Computed values

We ran SevenNet-0 (machine-learned potential) on Ti2Ru3Sb2 [R3m] and found that its cell volume V (hexagonal axes, Z = 3) is 363.5 Å³.
We ran MACE-MPA-0 (machine-learned potential) on V3Si [I-42m] and found that its cell volume V is 423.5 Å³ and its number of atoms in the cell is 32.
When BiSF [P4/nmm] is calculated with DFT (PBEsol), the cell volume V is 105.5 Å³ and the number of atoms in the cell is 6.
When alpha′-FeCo is calculated with DFT-LDA, the cell volume V (Z = 1) is 21.21 Å³.
We ran Stillinger-Weber (force field) on ZnSe [R3m] and found that its cell volume V (hexagonal axes) is 546.6 Å³ and its number of atoms in the cell is 24.
When BaMg3Ga2Ge2O10Cl2 [C2] is calculated with HSE06 hybrid DFT, the cell volume V is 552.4 Å³, the number of atoms in the cell is 40 and the volume per atom is 13.81 Å³.
When NaVN2 [P4/nmm] is calculated with r2SCAN meta-GGA, the cell volume V is 101.1 Å³ and the number of formula units Z is 2.
We ran r2SCAN meta-GGA on BaCu2P2S6 [P-1] and found that its cell volume V (11 atoms) is 257.0 Å³ and its volume per atom is 23.36 Å³.
When LaZr2Ir2 [I4/mmm] is calculated with DFT (PBEsol), the cell volume V (10 atoms) is 222.2 Å³ and the volume per atom is 22.22 Å³.
When BaSr3Zn8Al2Sn6 [Fmm2] is calculated with HSE06 hybrid DFT, the cell volume V (80 atoms) is 1913 Å³.
We ran r2SCAN meta-GGA on MgZr3O4N2 [P1] and found that its cell volume V (Z = 1) is 123.7 Å³.
When Fr2PtH4 [I4/mmm] is calculated with r2SCAN+rVV10, the cell volume V is 343.8 Å³ and the number of formula units Z is 2.